DFT results

When TiBi (#198) (in the ZrBi lattice) is calculated with DFT-PBEsol, the density of states within about 0.2 eV of the Fermi level is 0.762 states/eV per atom, the shear modulus (Hill average) is 24.49 GPa, the Young's modulus (Hill average) is 63.57 GPa, the elastic constant C11 is 100.6 GPa, the elastic constant C12 is 28.25 GPa and the elastic constant C44 is 18.78 GPa.
When CsMnF4 (#85) is calculated with r²SCAN+U, the mean Bader charge (Cs) is 0.94 e, the mean Bader charge (Mn) is 2.04 e and the mean Bader charge (F) is -0.75 e.
When Yb3Si5 (#189) is calculated with DFT-r2SCAN, the electrons per atom (filled shells, Yb 5d) is 2.1, the band centre from the Fermi level (filled shells, Yb 5d) is -3.51 eV, the electrons per atom (filled shells, Yb 4f) is 13.7, the band centre from the Fermi level (filled shells, Yb 4f) is -0.32 eV, the electrons per atom (filled shells, Si 3p) is 2.7 and the band centre from the Fermi level (filled shells, Si 3p) is -3.17 eV.
When SrAgBiSe3 (#11) (T/K = 300) is calculated with r²SCAN+rVV10, the lattice thermal conductivity is 0.87 W/(m K), the isotopically pure lattice thermal conductivity is 0.87 W/(m K), the lattice thermal conductivity in 100 nm grains is 0.69 W/(m K), the lattice thermal diffusivity is 0.58 mm²/s, the isochoric heat capacity is 1.50 MJ/(m³ K) and the heat capacity weighted anharmonic linewidth percent of frequency is 6.4.
When La2Pt4ZnAs3 (#115) is calculated with DFT-r2SCAN, the field gradient Vzz (La) is -2.12 ×10²¹ V/m², the field gradient's asymmetry (La) is 0.69, the quadrupole coupling size (La) is 10.5 MHz, the highest NQR line (La) is 2.15 MHz, the field gradient Vzz (Zn) is 0.18 ×10²¹ V/m² and the field gradient's asymmetry (Zn) is 0.00.
When Al on Zn's site in ZnSc2S4 (Fd-3m) (in the growth that favours it most) is calculated with r²SCAN with HSE06 band edges (remark: Its formation energy is below zero at every Fermi level, so either the crystal takes up this defect in bulk, or a competing phase that would limit it isn't listed), the formation energy with Fermi level at valence band top (charge +1) is -1.83 eV and the formation energy with Fermi level at valence band top (charge 0) is -0.28 eV.
We ran DFT-r2SCAN on Ag6AuF12 (#2) and found that its net magnetic moment is 0.05 μB per atom.
When the R-3m Bi2GeTe4 (0001)/F-43m BP (110) heterojunction is calculated with r²SCAN+rVV10 with HSE06 band edges, the valence offset (film less substrate) is 0.364 eV and the conduction offset (film less substrate) is -1.24 eV.
We ran DFT-r2SCAN on RuMo2Se4 (#1) and found that its energy above hull is 48 meV/atom, its cohesive energy is 4.58 eV/atom and its density is 6.65 g/cm³.
When Li2Sr2Si5O13 (#2) is calculated with DFT-r2SCAN, the density is 3.12 g/cm³, the energy above competing phases is 24 meV/atom and the cohesive energy is 6.08 eV/atom.
We ran r²SCAN+rVV10 on Cs2Na2NpTe4 (#12) and found that its mean electron effective mass is 5.90 electron masses.
When SrCaGe (#216) is calculated with TASK, the theoretical band gap is 1.11 eV.